DFT results

At the r2SCAN+rVV10 level, monoclinic Ba<sub>2</sub>ZnGeN [P2<sub>1</sub>/m] shows a maximum ρλ over the transport axes of 268 ×10⁻¹⁶ Ω m² and a spin polarisation of the current of 9 %.

At the r2SCAN meta-GGA level, hexagonal ZrPtAl [P-62m] shows a maximum ρλ over the transport axes of 28.9 ×10⁻¹⁶ Ω m².

At the r2SCAN meta-GGA level, monoclinic Ni<sub>8</sub>ZnGe<sub>2</sub> [C2/m] shows a maximum ρλ over the transport axes of 12.1 ×10⁻¹⁶ Ω m².

According to r2SCAN meta-GGA, monoclinic TaAl [P2<sub>1</sub>/m] has a maximum ρλ over the transport axes of 21.0 ×10⁻¹⁶ Ω m².

According to r2SCAN meta-GGA, monoclinic HfNi<sub>11</sub>P [C2/m] has a maximum ρλ over the transport axes of 18.8 ×10⁻¹⁶ Ω m² and a spin polarisation of the current of 38 %.

At the r2SCAN meta-GGA level, orthorhombic VFeAl<sub>12</sub> [Amm2] shows a maximum ρλ over the transport axes of 38.6 ×10⁻¹⁶ Ω m².

At the r2SCAN meta-GGA level, tetragonal Ca<sub>4</sub>Pd<sub>3</sub>Ag [P4/mmm] shows a maximum ρλ over the transport axes of 20.5 ×10⁻¹⁶ Ω m².

At the r2SCAN meta-GGA level, monoclinic Au<sub>2</sub>ZnBi [P2<sub>1</sub>/m] shows a maximum ρλ over the transport axes of 14.0 ×10⁻¹⁶ Ω m².